First-principles data

According to MS-B86bl, tetragonal TaNbPt (space group P4/nmm) has a volume of the conventional unit cell of 101.6 Å³ and a number of formula units Z of 2.